First-principles data

Q: What does hybrid DFT (HSE06) give for YCuTe2 [P3m1]?
A: The calculated direct band gap is 2.13 eV.

Q: What does DFT (r2SCAN) give for hexagonal HfIr2Si [P63/mmc]?
A: The density ρ is 15.38 g/cc, the E_coh is 7.24 eV per atom and the D(EF) is 0.58 per eV per atom.